Calculated properties

compound  symmetry  functional  result
La8As3Se4S  R-3m  r2SCAN+rVV10  energy above the convex hull 3 meV per atom; cohesive energy 5.73 eV/atom; DOS at E_F 0.36 per eV per atom; bare linear specific-heat coefficient γ_b 13.6 mJ/(mol K²); density 6.18 g/cc
CaPd(CO3)2  R-3  r²SCAN  50 K vibrational entropy 11 J/(mol K); 100 K vibrational entropy 46 J/(mol K); 200 K vibrational entropy 118 J/(mol K); 298 K vibrational entropy 175 J/(mol K); 600 K vibrational entropy 303 J/(mol K); 1000 K vibrational entropy 416 J/(mol K)
rhombohedral Pd2 Ti3 V3  R32, rhombohedral  r²SCAN  energy above the convex hull 51 meV per atom; cohesive energy 4.80 eV/atom; DOS at E_F 0.92 per eV per atom; bare linear specific-heat coefficient γ_b 17.44 mJ/(mol K²); density 7.02 g/cc
orthorhombic Al2 Bi6 Ca5  Pbam, orthorhombic  ab initio molecular dynamics (r2SCAN+rVV10, at a learned potential's melting point)  latent heat of fusion (AIMD) 237 kJ/mol; ΔV_fus/V_solid 4.6 %; volume of the solid at the calculated melting point from ab initio molecular dynamics 32.60 Å^3/atom; mass density of the liquid phase from first-principles molecular dynamics at the computed melting point 5.65 g/cc; electronic density of states at the Fermi energy, N(E_F), in the molten state at the predicted melting temperature (ab initio MD) 0.32 per eV and atom